1. Sr2Bi2O2S3 [C2/m]: r2SCAN meta-GGA mean phonon frequency (Sr) 124 cm-1, mean phonon frequency (Bi) 89 cm-1, mean phonon frequency (O) 388 cm-1, mean phonon frequency (S) 177 cm-1